{"compound": "Co2MnAs", "space_group": "Cmcm", "method": "r²SCAN", "unit cell volume [Å³]": 211.5, "number of atoms in the cell": 16}
{"compound": "Pd2EuSi2", "space_group": "I4/mmm", "method": "vdW-DF2", "volume of the conventional unit cell [Å³]": 196.9, "number of formula units Z": 2, "volume per atom [Å³]": 19.69}
{"compound": "AlGaIn2N4", "space_group": "P-42m", "method": "MS-B86bl", "unit cell volume [Å³]": 106.6, "number of formula units Z": 1, "volume per atom [Å³]": 13.32}
{"compound": "SbICl6", "space_group": "P-421m", "method": "HSE06+D3", "volume of the unit cell (16 atoms) [Å³]": 555.3}
{"compound": "InAsF6", "space_group": "R-3", "method": "HSE", "unit cell volume (hexagonal axes) [Å³]": 404.5, "number of formula units Z": 3}
{"compound": "SnZnAu2La", "space_group": "P4/nmm", "method": "GGA-PBEsol", "volume of the conventional unit cell [Å³]": 221.0, "number of atoms in the cell": 10, "volume per atom [Å³]": 22.10}
{"compound": "SnNi4GeS8", "space_group": "F-43m", "method": "r2SCAN+rVV10", "unit-cell volume [Å³]": 965.9, "number of formula units Z": 4}
{"compound": "A15 PtNb3", "space_group": "Pm-3n", "method": "r²SCAN", "cell volume (Z = 2) [Å³]": 138.2, "volume per atom [Å³]": 17.28}
{"compound": "Tl3AsSeS2", "space_group": "Cm", "method": "GGA-PBEsol", "unit cell volume [Å³]": 370.4, "number of formula units Z": 2, "volume per atom [Å³]": 26.46}
{"compound": "NaGeSb", "space_group": "P63mc", "method": "GGA-PBEsol", "unit-cell volume (Z = 2) [Å³]": 164.4}
{"compound": "Nb8Ag", "space_group": "I4/mmm", "method": "HSE", "conventional cell volume [Å³]": 321.0, "number of atoms in the cell": 18}
{"compound": "double perovskite InKCs2F6", "method": "PBE0", "unit cell volume [Å³]": 815.6, "number of atoms in the cell": 40}